{"compound": "HfO5S", "space_group": "#15", "method": "r²SCAN", "electric field gradient V_zz at S [×10²¹ V/m²]": -1.80, "η of the EFG at S": 0.69, "size of the S NMR quadrupolar coupling C_Q [MHz]": 3.02, "highest-frequency S NQR line [MHz]": 1.62}
{"compound": "Pd2Pt3Cu2", "space_group": "C2/m", "method": "r²SCAN", "electric field gradient V_zz at Pd [×10²¹ V/m²]": -1.27, "size of the Pd NMR quadrupolar coupling C_Q [MHz]": 20.3, "highest-frequency Pd NQR line [MHz]": 6.02, "electric field gradient V_zz at Cu [×10²¹ V/m²]": 1.47, "η of the EFG at Cu": 0.29}
{"compound": "CrV2Ge", "space_group": "#131", "method": "r²SCAN", "electric field gradient V_zz at V [×10²¹ V/m²]": -1.56, "η of the EFG at V": 0.98, "size of the V NMR quadrupolar coupling C_Q [MHz]": 1.96, "highest-frequency V NQR line [MHz]": 0.377, "electric field gradient V_zz at Cr [×10²¹ V/m²]": 1.12, "η of the EFG at Cr": 0.00}
{"compound": "Rb3RuCl7", "space_group": "P4/mbm", "method": "r2SCAN+rVV10", "electric field gradient V_zz at Ru [×10²¹ V/m²]": 22.3, "η of the EFG at Ru": 0.04, "size of the Ru NMR quadrupolar coupling C_Q [MHz]": 248, "highest-frequency Ru NQR line [MHz]": 74.4}
{"compound": "C7H8Br3N", "space_group": "#14", "method": "r2SCAN+rVV10", "electric field gradient V_zz at N [×10²¹ V/m²]": 2.28, "η of the EFG at N": 0.42, "size of the N NMR quadrupolar coupling C_Q [MHz]": 1.13, "highest-frequency N NQR line [MHz]": 0.966}
{"compound": "RuCdKCl6", "space_group": "#149", "method": "r2SCAN+rVV10", "electric field gradient V_zz at Ru [×10²¹ V/m²]": 18.6, "η of the EFG at Ru": 0.05, "size of the Ru NMR quadrupolar coupling C_Q [MHz]": 206, "highest-frequency Ru NQR line [MHz]": 61.9, "electric field gradient V_zz at Cl [×10²¹ V/m²]": 13.4, "η of the EFG at Cl": 0.83}
{"compound": "UPt4Ge12", "space_group": "Im-3", "method": "r²SCAN", "electric field gradient V_zz at U [×10²¹ V/m²]": 0.00, "electric field gradient V_zz at Ge [×10²¹ V/m²]": 5.03, "size of the Ge NMR quadrupolar coupling C_Q [MHz]": 23.8, "highest-frequency Ge NQR line [MHz]": 3.95}
{"compound": "RbPaB2O6", "space_group": "#15", "method": "r²SCAN", "electric field gradient V_zz at B [×10²¹ V/m²]": 3.07, "η of the EFG at B": 0.04, "size of the B NMR quadrupolar coupling C_Q [MHz]": 3.01, "highest-frequency B NQR line [MHz]": 1.51}
{"compound": "CrFePd4", "space_group": "P4/mmm", "method": "r²SCAN", "electric field gradient V_zz at Cr [×10²¹ V/m²]": 0.31, "η of the EFG at Cr": 0.00, "size of the Cr NMR quadrupolar coupling C_Q [MHz]": 1.13, "highest-frequency Cr NQR line [MHz]": 0.564, "electric field gradient V_zz at Fe [×10²¹ V/m²]": 2.90, "η of the EFG at Fe": 0.13}
{"compound": "K3Cu2HP4O14", "space_group": "P-1", "method": "r2SCAN+U", "electric field gradient V_zz at Cu [×10²¹ V/m²]": -19.2, "η of the EFG at Cu": 0.14, "size of the Cu NMR quadrupolar coupling C_Q [MHz]": 102, "highest-frequency Cu NQR line [MHz]": 51.3, "electric field gradient V_zz at H [×10²¹ V/m²]": 0.47, "η of the EFG at H": 0.29}
{"compound": "ZnIn2Se4", "space_group": "I-4", "method": "r2SCAN+rVV10", "electric field gradient V_zz at Zn [×10²¹ V/m²]": -0.40, "η of the EFG at Zn": 0.00, "size of the Zn NMR quadrupolar coupling C_Q [MHz]": 1.18, "highest-frequency Zn NQR line [MHz]": 0.355, "electric field gradient V_zz at Se [×10²¹ V/m²]": -17.4, "η of the EFG at Se": 0.37}
{"compound": "CaF", "space_group": "#129", "method": "r2SCAN+rVV10", "electric field gradient V_zz at Ca [×10²¹ V/m²]": -1.69, "η of the EFG at Ca": 0.00, "size of the Ca NMR quadrupolar coupling C_Q [MHz]": 1.67, "highest-frequency Ca NQR line [MHz]": 0.358, "electric field gradient V_zz at F [×10²¹ V/m²]": 0.74, "η of the EFG at F": 0.00}
{"compound": "BaAuHF6", "space_group": "#2", "method": "r²SCAN", "electric field gradient V_zz at Ba [×10²¹ V/m²]": 6.18, "η of the EFG at Ba": 0.46, "size of the Ba NMR quadrupolar coupling C_Q [MHz]": 35.2, "highest-frequency Ba NQR line [MHz]": 18.2, "electric field gradient V_zz at H [×10²¹ V/m²]": 0.67, "η of the EFG at H": 0.07}
{"compound": "CsFePO4·6H2O", "space_group": "#1", "method": "r2SCAN+U", "electric field gradient V_zz at P [×10²¹ V/m²]": -0.154, "η of the EFG at P": 0.82}
{"compound": "CrYOTe2", "space_group": "#12", "method": "r²SCAN", "electric field gradient V_zz at Y [×10²¹ V/m²]": 10.5, "η of the EFG at Y": 0.29, "electric field gradient V_zz at O [×10²¹ V/m²]": 3.14, "η of the EFG at O": 0.29, "size of the O NMR quadrupolar coupling C_Q [MHz]": 1.94, "highest-frequency O NQR line [MHz]": 0.574}
{"compound": "MgZr4C3", "space_group": "R-3m", "method": "r²SCAN", "electric field gradient V_zz at Mg [×10²¹ V/m²]": -1.76, "η of the EFG at Mg": 0.00, "size of the Mg NMR quadrupolar coupling C_Q [MHz]": 8.47, "highest-frequency Mg NQR line [MHz]": 2.54}
{"compound": "PdRh2CaC", "space_group": "#123", "method": "r²SCAN", "electric field gradient V_zz at Pd [×10²¹ V/m²]": -3.25, "η of the EFG at Pd": 0.00, "size of the Pd NMR quadrupolar coupling C_Q [MHz]": 51.9, "highest-frequency Pd NQR line [MHz]": 15.6, "electric field gradient V_zz at C [×10²¹ V/m²]": 2.25, "η of the EFG at C": 0.00}
{"compound": "IrCuCaO5", "space_group": "#2", "method": "r2SCAN+U", "electric field gradient V_zz at Ca [×10²¹ V/m²]": -1.99, "η of the EFG at Ca": 0.70, "size of the Ca NMR quadrupolar coupling C_Q [MHz]": 1.96, "highest-frequency Ca NQR line [MHz]": 0.399, "electric field gradient V_zz at Cu [×10²¹ V/m²]": -14.6, "η of the EFG at Cu": 0.25}
{"compound": "Ra2Cu2Cm2Ti2O11", "space_group": "#123", "method": "r2SCAN+U", "electric field gradient V_zz at Ti [×10²¹ V/m²]": -4.86, "η of the EFG at Ti": 0.00, "size of the Ti NMR quadrupolar coupling C_Q [MHz]": 29.0, "highest-frequency Ti NQR line [MHz]": 6.22}
{"compound": "Sn3Al2Sr3", "space_group": "#63", "method": "r²SCAN", "electric field gradient V_zz at Al [×10²¹ V/m²]": -0.53, "η of the EFG at Al": 0.91, "size of the Al NMR quadrupolar coupling C_Q [MHz]": 1.89, "highest-frequency Al NQR line [MHz]": 0.508}
{"compound": "HfCa3Si2O9", "space_group": "#14", "method": "r²SCAN", "electric field gradient V_zz at Hf [×10²¹ V/m²]": 25.6, "η of the EFG at Hf": 0.49, "size of the Hf NMR quadrupolar coupling C_Q [MHz]": 2084, "highest-frequency Hf NQR line [MHz]": 435}
{"compound": "BiNi5La12", "space_group": "#71", "method": "r²SCAN", "electric field gradient V_zz at Bi [×10²¹ V/m²]": -13.8, "η of the EFG at Bi": 0.13, "size of the Bi NMR quadrupolar coupling C_Q [MHz]": 141, "highest-frequency Bi NQR line [MHz]": 23.5}
{"compound": "RhAs2", "space_group": "#14", "method": "r²SCAN", "electric field gradient V_zz at Rh [×10²¹ V/m²]": 6.14, "η of the EFG at Rh": 0.88}
{"compound": "Ni2Eu", "space_group": "#227", "method": "r²SCAN", "electric field gradient V_zz at Eu [×10²¹ V/m²]": 0.00, "electric field gradient V_zz at Ni [×10²¹ V/m²]": -2.62, "η of the EFG at Ni": 0.00, "size of the Ni NMR quadrupolar coupling C_Q [MHz]": 10.3, "highest-frequency Ni NQR line [MHz]": 5.13}
{"compound": "Ba2CeTcO6", "space_group": "Fm-3m", "method": "r²SCAN", "electric field gradient V_zz at Ba [×10²¹ V/m²]": 0.039, "η of the EFG at Ba": 0.00, "size of the Ba NMR quadrupolar coupling C_Q [MHz]": 0.224, "highest-frequency Ba NQR line [MHz]": 0.112, "electric field gradient V_zz at Tc [×10²¹ V/m²]": 0.092, "η of the EFG at Tc": 0.00}
{"compound": "YMg11Pd", "space_group": "C2/m", "method": "r²SCAN", "electric field gradient V_zz at Y [×10²¹ V/m²]": -0.63, "η of the EFG at Y": 0.59, "electric field gradient V_zz at Pd [×10²¹ V/m²]": -2.21, "η of the EFG at Pd": 0.23, "size of the Pd NMR quadrupolar coupling C_Q [MHz]": 35.2, "highest-frequency Pd NQR line [MHz]": 10.4}
{"compound": "Li4BeCl6", "space_group": "Cc", "method": "r²SCAN", "electric field gradient V_zz at Be [×10²¹ V/m²]": 0.038, "η of the EFG at Be": 0.38, "size of the Be NMR quadrupolar coupling C_Q [MHz]": 0.048, "highest-frequency Be NQR line [MHz]": 0.025}
{"compound": "In2ZnCu5", "space_group": "#123", "method": "r²SCAN", "electric field gradient V_zz at Zn [×10²¹ V/m²]": -0.11, "η of the EFG at Zn": 0.00, "size of the Zn NMR quadrupolar coupling C_Q [MHz]": 0.322, "highest-frequency Zn NQR line [MHz]": 0.097}
{"compound": "Pt6RhNb2", "space_group": "#12", "method": "r²SCAN", "electric field gradient V_zz at Nb [×10²¹ V/m²]": 1.86, "η of the EFG at Nb": 0.88, "size of the Nb NMR quadrupolar coupling C_Q [MHz]": 14.4, "highest-frequency Nb NQR line [MHz]": 2.24, "electric field gradient V_zz at Rh [×10²¹ V/m²]": -7.12, "η of the EFG at Rh": 0.24}
{"compound": "C8H8Br2N2OSTe", "space_group": "#2", "method": "r2SCAN+rVV10", "electric field gradient V_zz at S [×10²¹ V/m²]": -19.9, "η of the EFG at S": 0.32, "size of the S NMR quadrupolar coupling C_Q [MHz]": 33.4, "highest-frequency S NQR line [MHz]": 17.0}
{"compound": "Zr3Tl2OF12", "space_group": "#166", "method": "r²SCAN", "electric field gradient V_zz at Zr [×10²¹ V/m²]": -6.62, "η of the EFG at Zr": 0.58, "size of the Zr NMR quadrupolar coupling C_Q [MHz]": 28.2, "highest-frequency Zr NQR line [MHz]": 7.98, "electric field gradient V_zz at O [×10²¹ V/m²]": -0.054, "η of the EFG at O": 0.00}
{"compound": "Ir3Nb2Mg2", "space_group": "#166", "method": "r²SCAN", "electric field gradient V_zz at Mg [×10²¹ V/m²]": -1.39, "η of the EFG at Mg": 0.00, "size of the Mg NMR quadrupolar coupling C_Q [MHz]": 6.71, "highest-frequency Mg NQR line [MHz]": 2.01, "electric field gradient V_zz at Nb [×10²¹ V/m²]": 11.2, "η of the EFG at Nb": 0.00}